DFT results

Compound	Space group	Case	Theory	Result
Mg2HgTe3	Cc	(010) surface	the study of adsorption in HSE06 (starting from r2SCAN+rVV10's structures)	adsorption energy E_ads of O at the HSE06 level 0.96 eV; adsorption energy E_ads of S at the HSE06 level 0.33 eV; HSE06 adsorption energy of O relative to that of S 0.63 eV
HfCuGe	I4/mmm	(112) surface	the study of adsorption in HSE06 (starting from r2SCAN's structures)	adsorption energy E_ads of O at the HSE06 level -0.775 eV
CaIrGa	Pnma	(101) surface	the study of adsorption in HSE06 (starting from r2SCAN's structures)	adsorption energy E_ads of O at the HSE06 level -0.64 eV; adsorption energy E_ads of C at the HSE06 level 2.21 eV; HSE06 adsorption energy of C relative to that of O 2.853 eV